DFT results

Task: estimate the r²SCAN+rVV10 result for Sr3CuAg2 [Cmcm].
Answer: average surface energy of the equilibrium crystal shape 0.63 J/m^2, proportion of the equilibrium particle surface occupied by the dominant facet type 37 %, Wulff shape flatness 1.251, elongation of the crystal's equilibrium form 1.01, equilibrium morphology sphericity 0.92 and formation energy at a particle size of 5 nm -0.015 eV/atom

Task: estimate the r²SCAN+rVV10 with HSE06 band edges result for a film of face-centered cubic Pd(111) on cubic Rb2Se(111) (remark: this method failed a lab check: a barrier's change between two metals on one substrate).
Answer: Ec − EF at the interface -0.000894 eV and EF − Ev at the interface 2.63 eV

Task: estimate the MACE-MPA-0 (machine-learned potential) result for the (110) surface of Hf4MnRh3 [P4/mmm] (6.8 Å film).
Answer: surface formation energy 1.62 J/m^2

Q: What does DFT-r2SCAN give for CaYAuZn [P4mm, tetragonal]?
A: The mean atoms-in-molecules (AIM) charge on Ca is 1.34 e, the mean atoms-in-molecules (AIM) charge on Y is 1.61 e, the mean atoms-in-molecules (AIM) charge on Au is -1.70 e and the mean atoms-in-molecules (AIM) charge on Zn is -1.26 e.